Ru<sub>2</sub>MnSb (space group Fm-3m, #225) by r2SCAN → formation energy relative to the convex hull 0.0 meV/atom, crystal binding energy relative to isolated atoms 4.83 eV/atom, DOS at the Fermi level 0.41 per eV per atom, unrenormalised electronic heat capacity coefficient 3.88 mJ/(mol K²), theoretical density 10.51 g/cc, ΔE<sub>f</sub> with SOC -0.234 eV/atom